η-AuSn4 in Ccce by PET-OMAD-S (machine-learned potential) → cell volume V 495.9 Å³, number of formula units Z 4, volume per atom 24.80 Å³
SrCaTi2O6 in Imm2 by DFT (PBE) → conventional cell volume 238.6 Å³, number of atoms in the cell 20, volume per atom 11.93 Å³
Ag2BiSbSe4 in P2/m by MACE-MPA-0 (machine-learned potential) → cell volume V (Z = 1) 198.9 Å³
Sc5ZrN4 in F222 by r²SCAN+rVV10 → unit cell volume 1122 Å³, number of atoms in the cell 80
Y2CSe in P63/mmc by r²SCAN+rVV10 → conventional cell volume 161.3 Å³, number of formula units Z 2
Ti2PdGe2 in P4/mbm by DFT-LDA → unit-cell volume (Z = 2) 151.3 Å³
BiMn2SbO6 in Pnma, #62 by r²SCAN+U → cell volume V (40 atoms) 601.2 Å³
Y4Ga5Ge in C2/m, #12 by PET-MAD-S 1.6 (machine-learned potential) → unit cell volume (20 atoms) 429.9 Å³, volume per atom 21.50 Å³
GaTeCl in P3m1, #156 by r²SCAN+rVV10 → unit cell volume (Z = 1) 91.92 Å³, volume per atom 30.64 Å³
Ti2NbCN2 in I4/mmm, #139 by DFT (PBE) → cell volume V 123.3 Å³, number of formula units Z 2
BaCaF2Cl2 in R-3m, #166 by DFT (PBEsol) → unit-cell volume (hexagonal axes) 414.2 Å³, number of formula units Z 3, volume per atom 23.01 Å³
BaHfN2 in I-42d, #122 by DFT (PBEsol) → unit cell volume 297.6 Å³, number of atoms in the cell 16